Calculated properties

crystal	space group	method	result
FeInUSe3	Cmcm	r2SCAN+rVV10	total DOS at the Fermi energy calculated with SOC 0.50 per eV per atom
Y2Zr3Sn4	P21/c	r2SCAN	total DOS at the Fermi energy calculated with SOC 0.65 per eV per atom
MnRhPdPt	Pmmm	r2SCAN	total DOS at the Fermi energy calculated with SOC 0.86 per eV per atom
Au5Zn3	P4/mmm	r2SCAN	total DOS at the Fermi energy calculated with SOC 0.23 per eV per atom
LaGeSb	Cmcm	r2SCAN+rVV10	total DOS at the Fermi energy calculated with SOC 0.29 per eV per atom
HfRuC	P-62m	r2SCAN	total DOS at the Fermi energy calculated with SOC 0.43 per eV per atom; E_coh (SOC) 6.92 eV per atom
Ba3Zn4Sn4	Immm	r2SCAN	total DOS at the Fermi energy calculated with SOC 0.24 per eV per atom
La6Ir2Te3Se	C2/m	r2SCAN+rVV10	total DOS at the Fermi energy calculated with SOC 0.46 per eV per atom
Y6Cu5Au	Cmmm	r2SCAN	total DOS at the Fermi energy calculated with SOC 0.55 per eV per atom
CrPd2Pt9	P4/mmm	r2SCAN	total DOS at the Fermi energy calculated with SOC 1.46 per eV per atom
SrPb	Cmcm	r2SCAN	total DOS at the Fermi energy calculated with SOC 0.36 per eV per atom
CaAu11In	C2/m	r2SCAN	total DOS at the Fermi energy calculated with SOC 0.29 per eV per atom
Cu6TiTaS8	P-4m2	r2SCAN	total DOS at the Fermi energy calculated with SOC 0.64 per eV per atom; E_coh (SOC) 4.42 eV per atom
AgSbTe2	R-3m	r2SCAN+rVV10	total DOS at the Fermi energy calculated with SOC 0.25 per eV per atom
FePtAl2	P4/mmm	r2SCAN	total DOS at the Fermi energy calculated with SOC 0.28 per eV per atom; E_coh (SOC) 4.88 eV per atom
Sr2InBiP	P21/m	r2SCAN+rVV10	total DOS at the Fermi energy calculated with SOC 0.40 per eV per atom
Ca2LaNi2Pt7	R-3m	r2SCAN	total DOS at the Fermi energy calculated with SOC 0.51 per eV per atom; E_coh (SOC) 5.27 eV per atom
Sn5Te7	P-3m1	r2SCAN+rVV10	total DOS at the Fermi energy calculated with SOC 0.46 per eV per atom
Tl3Cu2MnBr9	P-3m1	r2SCAN+U+rVV10	total DOS at the Fermi energy calculated with SOC 0.18 per eV per atom
Hf2NbGe6	C222	r2SCAN	total DOS at the Fermi energy calculated with SOC 0.27 per eV per atom
La4BiTeS2	Imma	r2SCAN+rVV10	total DOS at the Fermi energy calculated with SOC 0.51 per eV per atom
Y6P3TeS2	C2/m	r2SCAN	total DOS at the Fermi energy calculated with SOC 0.33 per eV per atom
CePtSnH2	P63/mmc	r2SCAN	total DOS at the Fermi energy calculated with SOC 0.36 per eV per atom
RhIrTe4	P2/m	r2SCAN+rVV10	total DOS at the Fermi energy calculated with SOC 0.54 per eV per atom